formula, space group, functional, site magnetic moment (max.) [Bohr magnetons], saturation magnetization [T], energy of the lowest non-ferromagnetic order relative to the ferromagnetic state [meV per magnetic atom]
Co2As2O7, P21/c, DFT-r2SCAN, 2.56, 0.00, -6